Simulation summary

Q: What does PET-OMat-S+D3(BJ) (machine-learned potential) give for BeCd2STe2 [P63mc]?
A: The unit cell volume (Z = 2) is 322.9 Å³.